Simulation summary

Within hybrid DFT (HSE06), thallium bismuth disulfide (R-3m, No. 166) is found to have a valence band complexity factor N$_v$*K* from HSE06 of 0.8, a minimum effective mass of holes over all directions at the HSE06 level of 0.20 mₑ, a largest principal hole effective mass (HSE06) of 0.30 mₑ, a minimum same-k energy spacing between the topmost valence band and the next near the valence band maximum in HSE06 of 1.72 eV, an assured hole complexity factor calculated with the HSE06 hybrid functional of 0.8 and an assured DOS mass m$_d$* for holes from HSE06 of 0.20 mₑ.

trimagnesium diarsenide (P4$_2$/nmc, No. 137) was studied in hybrid DFT (HSE06), where its valence band complexity factor N$_v$*K* from HSE06 equals 1.1, its minimum effective mass of holes over all directions at the HSE06 level equals 1.07 mₑ, its largest principal hole effective mass (HSE06) equals 1.32 mₑ, its minimum same-k energy spacing between the topmost valence band and the next near the valence band maximum in HSE06 equals 0.04 eV, its assured hole complexity factor calculated with the HSE06 hybrid functional equals 1.1 and its assured DOS mass m$_d$* for holes from HSE06 equals 1.25 mₑ.